Computed values

formula, symmetry, functional, result
Ti3PtSi4, No. 6, MACE-MPA-0 (machine-learned potential), unit-cell volume (Z = 1) 117.0 Å³
MgCd2STeSe, C2/c, DFT-LDA, unit-cell volume 531.4 Å³; number of formula units Z 4; volume per atom 22.14 Å³
InGa3N3Sb, No. 156, r2SCAN+SOC, unit-cell volume (Z = 1) 135.0 Å³
VCrP, Pnma, DFT (PBE), unit-cell volume (12 atoms) 144.6 Å³; volume per atom 12.05 Å³
Ti3Ir2Ge3, P-62m, DFT (r2SCAN), unit-cell volume 126.5 Å³; number of formula units Z 1; volume per atom 15.81 Å³
MnMoTeO6, No. 18, DFT (r2SCAN), unit-cell volume 244.4 Å³; number of atoms in the cell 18
LiSnV2F9, No. 15, PBE+U, unit-cell volume (52 atoms) 727.5 Å³
TaVW2, No. 10, hybrid DFT (HSE06), unit-cell volume 62.60 Å³; number of formula units Z 1; volume per atom 15.65 Å³
Ga5AlSb6, No. 156, PET-OMat-S (machine-learned potential), unit-cell volume (12 atoms) 360.9 Å³
Au4MoTe4, No. 29, r2SCAN+rVV10, unit-cell volume (36 atoms) 958.7 Å³
Si2Se3O, No. 5, AM05, unit-cell volume (Z = 2) 287.2 Å³
Zr2ZnN, No. 166, vdW-DF-C09, "unit-cell volume (hexagonal axes, 12 atoms) 188.5 Å³"
B2AlP2Sb, No. 156, DFT (PBEsol), unit-cell volume 99.84 Å³; number of atoms in the cell 6
Mn3Ta2O8, No. 88, revTPSS, unit-cell volume (104 atoms) 1236 Å³
YInMn2O7, Imma, PET-OMat-S (machine-learned potential), unit-cell volume 492.7 Å³; number of formula units Z 4; volume per atom 11.20 Å³
Sc6BiO12, No. 148, DFT (r2SCAN), "unit-cell volume (hexagonal axes, 57 atoms) 671.2 Å³"
SiO2, No. 198, rigid-ion Morse (force field), unit-cell volume (Z = 8) 340.4 Å³; volume per atom 14.18 Å³
SrBeF4, No. 62, DFT (r2SCAN), unit-cell volume 290.9 Å³; number of atoms in the cell 24; volume per atom 12.12 Å³
Li5Fe7O12, No. 5, hybrid DFT (HSE06), unit-cell volume 431.5 Å³; number of atoms in the cell 48
MoReS4, No. 187, PBE+D3(BJ), unit-cell volume 102.1 Å³; number of atoms in the cell 6
MgMn2NbO6, No. 1, optPBE-vdW, unit-cell volume (10 atoms) 111.2 Å³
CuCrO2, No. 12, DFT (r2SCAN), unit-cell volume (Z = 2) 87.10 Å³; volume per atom 10.89 Å³
Zr5CAs3, No. 193, DFT (r2SCAN), unit-cell volume (Z = 2) 313.6 Å³
ZrNiSi4, No. 166, MACE-MPA-0 (machine-learned potential), "unit-cell volume (hexagonal axes, 18 atoms) 284.9 Å³"
Sc8CuRuRh2, I4/mmm, SOGGA11, unit-cell volume 507.8 Å³; number of formula units Z 2
SrCaTi2Ge2O10, No. 4, DFT (r2SCAN), unit-cell volume 398.1 Å³; number of formula units Z 2
S, No. 154, DFT-LDA, unit-cell volume (3 atoms) 63.78 Å³
Sr2CaMgCl8, Immm, hybrid DFT (HSE06), unit-cell volume 705.5 Å³; number of formula units Z 2; volume per atom 29.40 Å³
Sr14Al8Ge3, No. 148, DFT (r2SCAN), unit-cell volume (hexagonal axes) 4977 Å³; number of atoms in the cell 150
Pb2Cd2HgSe5, Cm, DFT (PBEsol), unit-cell volume 630.5 Å³; number of atoms in the cell 20
Ba2AlNbO6, No. 123, DFT (PBEsol), unit-cell volume 126.8 Å³; number of formula units Z 1; volume per atom 12.68 Å³
Cd2SSe, No. 8, Stillinger-Weber (force field), unit-cell volume 209.8 Å³; number of formula units Z 2